Computed values

BeHgCdTe3 (Imm2) by MACE-MPA-0 (machine-learned potential) -> unit cell volume 379.5 Å³, number of formula units Z 2
Sc7Ta8N16 (R-3m) by r²SCAN -> unit cell volume (hexagonal axes, Z = 3) 1033 Å³
Ag3NbSe2Te2 (Cmm2) by PET-OMAD-S (machine-learned potential) -> unit cell volume 475.4 Å³, number of atoms in the cell 16, volume per atom 29.71 Å³
SnPtTe4 (P2/m) by PBE+D3(BJ) -> unit cell volume (6 atoms) 161.6 Å³
RuW2O6 (P42/mnm) by r²SCAN -> unit cell volume (Z = 2) 196.2 Å³, volume per atom 10.90 Å³
RbK2Br3 (P1) by PBEsol -> unit cell volume (Z = 2) 442.8 Å³, volume per atom 36.90 Å³
Zn4S3O (P63mc) by PBEsol -> unit cell volume (16 atoms) 273.5 Å³, volume per atom 17.09 Å³
La2Pd3Pb5 (Cmc21) by r²SCAN -> unit cell volume (40 atoms) 1002 Å³
Pd15Zn4Sb (P4/mmm) by r²SCAN -> unit cell volume 297.4 Å³, number of formula units Z 1
Ni8AgAu3 (P-6m2) by PBEsol -> unit cell volume 154.0 Å³, number of formula units Z 1, volume per atom 12.84 Å³
V2WO8 (Pmmn) by r2SCAN+rVV10 -> unit cell volume (Z = 2) 280.5 Å³
EuY2Ni9Ga6 (P6/mmm) by PBE+U -> unit cell volume (Z = 1) 275.2 Å³
ZrCl4 (P2/c) by MACE-MPA-0+D3(BJ) (machine-learned potential) -> unit cell volume (10 atoms) 284.3 Å³, volume per atom 28.43 Å³
Ir2AlGaO8 (Imm2) by MACE-MPA-0 (machine-learned potential) -> unit cell volume 249.6 Å³, number of formula units Z 2
Ge2STe (Cm) by SevenNet-l3i5 (machine-learned potential) -> unit cell volume 200.3 Å³, number of atoms in the cell 8, volume per atom 25.03 Å³
Co8Ga (I4/mmm) by PET-OMat-S (machine-learned potential) -> unit cell volume 200.9 Å³, number of atoms in the cell 18
Li2SrAsH (Cmcm) by HSE06 -> unit cell volume (20 atoms) 342.7 Å³, volume per atom 17.13 Å³
Bi2TeI (R-3m) by r2SCAN+rVV10 -> unit cell volume (hexagonal axes) 915.8 Å³, number of formula units Z 6
In2Ge2O7 (Fd-3m) by SevenNet-0+D3(BJ) (machine-learned potential) -> unit cell volume 947.4 Å³, number of formula units Z 8, volume per atom 10.77 Å³
AuCuGa (P3m1) by r2SCAN-L -> unit cell volume (3 atoms) 46.23 Å³
LiMnSe2 (P-3m1) by r²SCAN -> unit cell volume 75.84 Å³, number of formula units Z 1
YScAlN3 (Imm2) by PET-MAD-S 1.6 (machine-learned potential) -> unit cell volume (12 atoms) 139.1 Å³
Tl2HfCl4I2 (C2/m) by vdW-DF-C09 -> unit cell volume 545.4 Å³, number of formula units Z 2, volume per atom 30.30 Å³
Rb2HfO3 (Cmcm) by r²SCAN -> unit cell volume (24 atoms) 463.4 Å³, volume per atom 19.31 Å³
Hg2Mg2STe2Se (Amm2) by rSCAN -> unit cell volume 481.4 Å³, number of formula units Z 2
CrOF (P21/c) by r2SCAN+U -> unit cell volume (12 atoms) 124.8 Å³
LiBeP (F-43m) by HSE06 -> unit cell volume 152.8 Å³, number of formula units Z 4
TiCo (Pnma) by r2SCAN+rVV10 -> unit cell volume 102.8 Å³, number of formula units Z 4, volume per atom 12.86 Å³
ScCu2AlO4 (P-3m1) by MACE-MPA-0 (machine-learned potential) -> unit cell volume (8 atoms) 94.01 Å³, volume per atom 11.75 Å³
Pd5S (I4/m) by r²SCAN -> unit cell volume (Z = 2) 188.4 Å³
Ti2VO6 (Pnnm) by CHGNet 0.3.0 (machine-learned potential) -> unit cell volume 203.2 Å³, number of atoms in the cell 18
Ni3PdSn3 (Cm) by r²SCAN -> unit cell volume 231.9 Å³, number of formula units Z 2